Simulation summary

Compound & Space group & System & Method & Remark & Result \\
\hline
Sb$_{2}$AsTe$_{2}$ & C2/m & - & r2SCAN+rVV10 & - & ΔH$_{f}$ -0.06 eV per atom \\
SnSb (100) surface & P4/mmm & thickness t = 18.6 Å & PW91 & doubtful: it includes the strain energy of another functional's geometry & surface energy per unit area 0.40 J m-2 \\
NaLuSi & F$\bar{4}$3m & - & Slack's formula on r2SCAN's elastic constants & - & lattice thermal conductivity estimated with the Slack equation at 300 K 11.6 W/mK \\
Cm$_{2}$RuSi$_{3}$ & Fmmm & - & DFT-r2SCAN & - & ρ$_{calc}$ 9.43 g/cc; energy relative to competing phases 112 meV/atom; E$_{coh}$ 5.32 eV per atom; electronic DOS g(E$_{F}$) 0.55 per eV per atom \\